| Formula | Symmetry | Method | Mean linear thermal expansion at 300 K by a learned potential [10⁻⁶/K] | Thermal expansion along a at 300 K by a learned potential [10⁻⁶/K] | Thermal expansion along b at 300 K by a learned potential [10⁻⁶/K] | Thermal expansion along c at 300 K by a learned potential [10⁻⁶/K] |
|---|---|---|---|---|---|---|
| CaCu2Si2 | I4/mmm | PET-OMAD, quasi-harmonic to first order (on a structure that the potential relaxed and DFT didn't) | 15.9 | 29.7 | 29.7 | -11.6 |